Formula & Symmetry & Method & H–C nearest-neighbor distance [Å] & C–O nearest-neighbor distance [Å] & Shortest C–C bond length [Å] & O–S nearest-neighbor distance [Å] & Si–O nearest-neighbor distance [Å] & C–Cl nearest-neighbor distance [Å] \\
\hline
C26H37ClO6SSi & P1 & r2SCAN+rVV10 & 1.08 & 1.21 & 1.34 & 1.44 & 1.66 & 1.81 \\